DFT results

| crystal | symmetry | functional | mean interatomic distance between magnesium and its 4 nearest neighbouring atoms [angstrom] | mean interatomic distance between zinc and its 4 nearest neighbouring atoms [angstrom] |
|---|---|---|---|---|
| ZnMg₃Ge₂O₈ | Cm, No. 8 | r2SCAN | 2.066 | 2.078 |